Computed values

When RbKBr2 (space group Fm-3m) is calculated with LDA, the cell volume (16 atoms) is 473.3 Å³. When BaGeCl4 (space group P21, no. 4) is calculated with vdW-DF-cx, the cell volume is 324.8 Å³ and the number of formula units Z is 2.